First-principles data

| compound | space group | system | method | remark | result |
|---|---|---|---|---|---|
| A-type lanthana | - | - | Meep, on r2SCAN with the gap of HSE06 | - | wire grid polarizer contrast ratio at 193 nm 15.7 dB; wire-grid polarizer transmittance at 193 nm 25 % |
| NaAgC2 | P4/mmm, No. 123 | - | PBE0 | - | single-crystal elastic constant C33 348.4 GPa; single-crystal elastic constant C44 3.43 GPa; νH 0.287 |
| a-Ge26As30Te44 (at.%) | - | - | r2SCAN with HSE06's shift | a learned potential made the glass | refractive index n at λ = 1550 nm 4.289 |
| zincblende cobalt mononitride | - | - | r2SCAN | - | dω_max/dP 6.3 cm-1/GPa; −∂ln ν/∂ln V for the topmost phonon mode 2.03; minimum mode Grüneisen parameter γ_min (ω ≥ 50 cm-1) 2.03; bulk modulus of elasticity 197 GPa |
| In2Ti2O7 | C2/m, No. 12 | Nb_Ti | r2SCAN with HSE06 band edges | further charges may be stable | spectral width of the emission at T = 300 K (h⁺ capture, initial q = 0) 0.61 eV |
| Sr2Fe2O5 | Ima2, No. 46 | - | r2SCAN+U | - | effective mass of holes in the c direction 0.40 m0; b-axis hole mass mh,b 0.63 m0 |
| LiAg2IrCl8 | P2/m, No. 10 | - | r2SCAN+rVV10 | - | computed band gap 0.0 eV |
| Na2CdCl4 | Pbam, No. 55 | - | r2SCAN | - | total (electronic + ionic) dielectric constant 8 |
| WO3 (tungsten(VI) oxide) | Cmcm, No. 63 | p-type conduction | r2SCAN with spin–orbit coupling | - | thermopower at 600 K for a doping level of 1e+18 cm⁻³ 788 μV/K; thermopower at 600 K for a doping level of 1e+19 cm⁻³ 590 μV/K; thermopower at 600 K for a doping level of 1e+20 cm⁻³ 392 μV/K; thermopower at 600 K for a doping level of 1e+21 cm⁻³ 195 μV/K |
| Sr2IrIn6 | P-3m1, No. 164 | - | r2SCAN | - | CIELAB lightness 82; CIELAB a* (+ red, − green) 4; yellowness (b*) 5; CIELAB chroma C* 7 |
| Al2Se3 (aluminium selenide) | Pnma, No. 62 | - | r2SCAN | - | effective mass of holes in the c direction 1.0 m0; hole eff. mass (a direction) 1.8 m0; b-axis hole mass mh,b 1.9 m0 |
| Fe2Ni5Pt5 | C2/m, No. 12 | - | r2SCAN | - | net magnetization 0.92 T; spin polarisation at the Fermi level -61 % |
| MgHf3ZrZn | I4/mmm | - | r2SCAN | - | ΔHf -0.1 eV atom⁻¹ |
| HfTi3B8 | P6/mmm | - | r2SCAN | - | mass density 6.38 g cm⁻³; E_compound − E_competing phases 9 meV per atom; atomization energy per atom 6.92 eV atom⁻¹; DOS at the Fermi level 0.12 per eV per atom |
| Sr4BiNTe | I4mm, No. 107 | p-type conduction | r2SCAN with spin–orbit coupling | The undoped crystal's own electrons and holes change the coefficient by 10 μV/K or more up to 10¹⁸ per cm³ at 900 K, and the second set's often at heavier doping and lower temperature too. Those values hang on the gap, and on giving electrons and holes the same relaxation time. r2SCAN usually makes a gap too narrow. HSE06 gives these bands a gap of 0.94 eV | thermopower at 300 K for a doping level of 1e+18 cm⁻³ 410 μV/K; thermopower at 300 K for a doping level of 1e+19 cm⁻³ 222 μV/K; thermopower at 300 K for a doping level of 1e+20 cm⁻³ 91 μV/K; thermopower at 300 K for a doping level of 1e+21 cm⁻³ 35 μV/K |
| LaNb7O19 | P321 | - | r2SCAN | signs depend on the cell's orientation | ionic contribution to the electro-optic coefficient r11 -2.28 pm/V; ionic contribution to the electro-optic coefficient r41 -1.50 pm/V |
| TiCr2 | Fd-3m | - | WC | - | computed band gap 0.0 eV |
| BiInSe3(0 0 1) slab | Pnma, No. 62 | thickness t = 13.5 Å | HSE06 | - | surface electron affinity χ 4.0 eV |
| Zr8TaW | P-1, No. 2 | - | PET-OMat-S (machine-learned potential) | doubtful: the cell and its end members may not have kept one structure | mixing energy relative to Zr4W and Zr4Ta in the I4/m structure -2.767 meV per atom |
| Y4Mg3Ru2 | P2/m, No. 10 | - | r2SCAN | - | single-crystal elastic constant C46 -4.5 GPa |
| Al2SbP | I-42d, No. 122 | - | r2SCAN and r2SCAN+rVV10 | - | largest linear electro-optic coefficient 1.10 pm/V; maximum electro-optic figure of merit n³r 29.9 pm/V; largest electro-optic n³r normalised to the permittivity along the field 2.75 pm/V |
| Rb4MnF6 | R-3c | - | r2SCAN+U | - | electron density-of-states effective mass 0.32 m0; electron effective density of states (Nc) at 300 K 4.6e+18 per cm³; energy of the next same-spin conduction band above the lowest conduction band 1.56 eV; energy of the opposite-spin conduction band minimum above the CBM 0.17 eV; DOS effective mass m*_DOS (holes) 23 m0; effective density of states for holes at T = 300 K 2.7e+21 per cm³ |
| TlFeNpO6 | P-31c | - | r2SCAN+U | - | ΔHf -1.9 eV atom⁻¹ |
| MgTiCuZn | F-43m, No. 216 | (110)-plane biaxial strain: +3% | LDA | - | mean atomic volume 15 A^3/atom |